Simulation summary

Formula, Symmetry, Functional, Result
Sc5Ga2As, Amm2, r2SCAN, number of electrons in occupied 4s states per As atom 1.6; As 4s-band center vs. E_F (occupied states) -11.54 eV; number of electrons in occupied 4p states per As atom 4.0; As 4p-band center vs. E_F (occupied states) -3.51 eV
La4IrIn2, C2/m, r2SCAN, number of electrons in occupied 5d states per La atom 2.1; La 5d-band center vs. E_F (occupied states) -1.69 eV; number of electrons in occupied 4f states per La atom 0.2; La 4f-band center vs. E_F (occupied states) -1.57 eV; number of electrons in occupied 5d states per Ir atom 7.9; Ir 5d-band center vs. E_F (occupied states) -2.79 eV
LiSr2OsN4, P21/m, r2SCAN, number of electrons in occupied 5d states per Os atom 5.2; Os 5d-band center vs. VBM (occupied states) -6.69 eV; number of electrons in occupied 2p states per N atom 4.3; N 2p-band center vs. VBM (occupied states) -4.31 eV
Li2CeN2, P-3m1, r2SCAN, number of electrons in occupied 5d states per Ce atom 1.8; Ce 5d-band center vs. VBM (occupied states) -2.02 eV; number of electrons in occupied 4f states per Ce atom 0.9; Ce 4f-band center vs. VBM (occupied states) -0.90 eV; number of electrons in occupied 2p states per N atom 4.2; N 2p-band center vs. VBM (occupied states) -1.45 eV
Zr3Ti2Cu3, Immm, r2SCAN, number of electrons in occupied 4d states per Zr atom 3.3; Zr 4d-band center vs. E_F (occupied states) -1.85 eV; number of electrons in occupied 3d states per Ti atom 2.9; Ti 3d-band center vs. E_F (occupied states) -1.29 eV; number of electrons in occupied 3d states per Cu atom 9.6; Cu 3d-band center vs. E_F (occupied states) -3.47 eV
K3Tm3NpS8, R-3m, r2SCAN+rVV10, number of electrons in occupied 3p states per S atom 4.8; S 3p-band center vs. VBM (occupied states) -1.90 eV
C15H16INORu, P-1, r2SCAN+rVV10, number of electrons in occupied 2p states per C atom 2.8; C 2p-band center vs. VBM (occupied states) -5.61 eV; number of electrons in occupied 2p states per O atom 4.5; O 2p-band center vs. VBM (occupied states) -6.44 eV; number of electrons in occupied 5p states per I atom 5.5; I 5p-band center vs. VBM (occupied states) -1.41 eV
KCoNpS3, P21/m, r2SCAN, number of electrons in occupied 3p states per K atom 6.0; K 3p-band center vs. E_F (occupied states) -14.42 eV; number of electrons in occupied 3d states per Co atom 7.6; Co 3d-band center vs. E_F (occupied states) -2.51 eV; number of electrons in occupied 6d states per Np atom 2.2; number of electrons in occupied 5f states per Np atom 4.0
TiNb6Mo2, C2/m, r2SCAN, number of electrons in occupied 3d states per Ti atom 2.7; Ti 3d-band center vs. E_F (occupied states) -1.32 eV; number of electrons in occupied 4d states per Nb atom 4.2; Nb 4d-band center vs. E_F (occupied states) -1.81 eV; number of electrons in occupied 4d states per Mo atom 5.3; Mo 4d-band center vs. E_F (occupied states) -1.84 eV
Tl2Ac2ZrSe6, C2/m, r2SCAN+rVV10, number of electrons in occupied 6s states per Tl atom 1.9; Tl 6s-band center vs. VBM (occupied states) -4.45 eV; number of electrons in occupied 6p states per Tl atom 0.9; number of electrons in occupied 6d states per Ac atom 1.8; number of electrons in occupied 5f states per Ac atom 0.4; Ac 5f-band center vs. VBM (occupied states) -2.45 eV
SmPdTl, P-62m, r2SCAN, number of electrons in occupied 6p states per Tl atom 2.1; Tl 6p-band center vs. E_F (occupied states) -2.14 eV
Ti2FePdBi2, I-42d, r2SCAN, number of electrons in occupied 3d states per Ti atom 2.9; Ti 3d-band center vs. VBM (occupied states) -1.98 eV; number of electrons in occupied 3d states per Fe atom 7.0; Fe 3d-band center vs. VBM (occupied states) -2.27 eV; number of electrons in occupied 4d states per Pd atom 9.2; Pd 4d-band center vs. VBM (occupied states) -4.38 eV
LaClF2, Cmcm, r2SCAN, number of electrons in occupied 5d states per La atom 1.0; La 5d-band center vs. VBM (occupied states) -3.17 eV; number of electrons in occupied 4f states per La atom 0.2; La 4f-band center vs. VBM (occupied states) -2.59 eV; number of electrons in occupied 3p states per Cl atom 5.4; Cl 3p-band center vs. VBM (occupied states) -0.96 eV
Ho2Au2Sn, P42/mnm, r2SCAN, number of electrons in occupied 5p states per Sn atom 3.0; Sn 5p-band center vs. E_F (occupied states) -2.79 eV
Cs3PaF8, C2/c, r2SCAN, number of electrons in occupied 2p states per F atom 5.5; F 2p-band center vs. VBM (occupied states) -1.12 eV
La2Pd12Si7, P-3, r2SCAN, number of electrons in occupied 3p states per Si atom 2.8; Si 3p-band center vs. E_F (occupied states) -3.96 eV
Ca3Tl, Fm-3m, r2SCAN, number of electrons in occupied 6s states per Tl atom 1.7; Tl 6s-band center vs. E_F (occupied states) -6.69 eV; number of electrons in occupied 6p states per Tl atom 3.9; Tl 6p-band center vs. E_F (occupied states) -1.54 eV
Ba2PdCuZn6, Fm-3m, r2SCAN, number of electrons in occupied 3d states per Zn atom 10; Zn 3d-band center vs. E_F (occupied states) -7.46 eV
W2MoAl8, C2/m, r2SCAN, number of electrons in occupied 5d states per W atom 5.5; W 5d-band center vs. E_F (occupied states) -2.16 eV; number of electrons in occupied 4d states per Mo atom 5.8; Mo 4d-band center vs. E_F (occupied states) -2.52 eV; number of electrons in occupied 3p states per Al atom 2.1; Al 3p-band center vs. E_F (occupied states) -4.11 eV
Tl3YAc2S6, C2/m, r2SCAN+rVV10, number of electrons in occupied 6s states per Tl atom 1.9; Tl 6s-band center vs. VBM (occupied states) -4.28 eV; number of electrons in occupied 6p states per Tl atom 0.9; number of electrons in occupied 4d states per Y atom 1.7; number of electrons in occupied 6d states per Ac atom 1.8; number of electrons in occupied 5f states per Ac atom 0.5
C7H10ClN3O3S, P-1, r2SCAN+rVV10, number of electrons in occupied 2p states per C atom 2.7; C 2p-band center vs. VBM (occupied states) -4.78 eV; number of electrons in occupied 1s states per H atom 0.6; H 1s-band center vs. VBM (occupied states) -6.81 eV; number of electrons in occupied 2p states per O atom 4.9; O 2p-band center vs. VBM (occupied states) -3.28 eV
KGeSe3, P-1, r2SCAN+rVV10, number of electrons in occupied 3p states per K atom 6.0; K 3p-band center vs. VBM (occupied states) -13.40 eV; number of electrons in occupied 4s states per Ge atom 1.3; Ge 4s-band center vs. VBM (occupied states) -9.32 eV; number of electrons in occupied 4p states per Ge atom 2.3; number of electrons in occupied 4p states per Se atom 4.5
Sr3Ag2Sn4, C2/m, r2SCAN, number of electrons in occupied 4d states per Ag atom 9.8; Ag 4d-band center vs. E_F (occupied states) -5.02 eV; number of electrons in occupied 5s states per Sn atom 1.6; Sn 5s-band center vs. E_F (occupied states) -7.38 eV; number of electrons in occupied 5p states per Sn atom 3.5; Sn 5p-band center vs. E_F (occupied states) -2.07 eV
TaPd2Cu, Pmmn, r2SCAN, number of electrons in occupied 5d states per Ta atom 3.9; Ta 5d-band center vs. E_F (occupied states) -3.17 eV; number of electrons in occupied 4d states per Pd atom 9.2; Pd 4d-band center vs. E_F (occupied states) -4.02 eV; number of electrons in occupied 3d states per Cu atom 9.7; Cu 3d-band center vs. E_F (occupied states) -3.33 eV